Simulation summary

formula	symmetry	functional	result
hexagonal HfW5N6	P-6m2	PBEsol	unit-cell volume (Z = 1) 123.1 Å³
hexagonal Zr4MoN3	P6_3/mmc	r2SCAN	unit-cell volume 224.4 Å³; number of atoms in the cell 16
orthorhombic MgZnSi4O10	Amm2	r2SCAN	unit-cell volume 304.6 Å³; number of atoms in the cell 32
hexagonal LuS	P6_3/mmc	PBEsol	unit-cell volume (8 atoms) 151.5 Å³
In5GaSb3As3	Cm	PBEsol	unit-cell volume 728.6 Å³; number of formula units Z 2
tetragonal Ni2B	I4/mcm	PBE	unit-cell volume 105.3 Å³; number of formula units Z 4
W2Rh3Co3	Amm2	TPSS	unit-cell volume (Z = 2) 204.9 Å³
monoclinic PtNbSe4	P2/m	vdW-DF-cx	unit-cell volume 131.3 Å³; number of atoms in the cell 6; volume per atom 21.88 Å³
rhombohedral SnGe7	R3	PET-MAD-S 1.6 (machine-learned potential)	unit-cell volume (hexagonal axes) 538.2 Å³; number of formula units Z 3; volume per atom 22.42 Å³
IrZnIn2	P63/mmc	r2SCAN	unit-cell volume 147.1 Å³; number of atoms in the cell 8
Hf2Ru	P4/mmm	r2SCAN	unit-cell volume (Z = 2) 111.5 Å³
tetragonal Ta4GeSi	I422	PBEsol	unit-cell volume 193.8 Å³; number of formula units Z 2; volume per atom 16.15 Å³
cubic Mg2RuH6	Fm-3m	r2SCAN+D3(BJ)	unit-cell volume (36 atoms) 282.1 Å³; volume per atom 7.837 Å³
orthorhombic MgHgSe2	Pmn2_1	AM05	unit-cell volume 209.7 Å³; number of atoms in the cell 8
BaYAgTe2Se	Cmcm	r2SCAN+rVV10	unit-cell volume (24 atoms) 720.0 Å³; volume per atom 30.00 Å³
orthorhombic TiCrH	Amm2	PBE	unit-cell volume 60.65 Å³; number of atoms in the cell 6
hexagonal Dy3CoGaSe7	P6_3	r2SCAN	unit-cell volume (24 atoms) 558.5 Å³
trigonal PbSbAsO6	P312	PBEsol	unit-cell volume 123.7 Å³; number of atoms in the cell 9; volume per atom 13.74 Å³
rhombohedral PbCr3(BO3)4	R32	r2SCAN+U	unit-cell volume (hexagonal axes, 60 atoms) 591.0 Å³
hexagonal Ti2GaO	P6_3/mmc	r2SCAN+rVV10	unit-cell volume (8 atoms) 100.8 Å³
rhombohedral Ga5P4As	R3m	PET-OMat-S (machine-learned potential)	unit-cell volume (hexagonal axes) 642.8 Å³; number of atoms in the cell 30
GaAl2N2P	Cm	r2SCAN	unit-cell volume (12 atoms) 164.2 Å³
Ta7Co	Pm-3	PET-OMAD-S (machine-learned potential)	unit-cell volume 135.6 Å³; number of formula units Z 1
trigonal Ti4ON	P-3m1	r2SCAN	unit-cell volume 73.26 Å³; number of atoms in the cell 6; volume per atom 12.21 Å³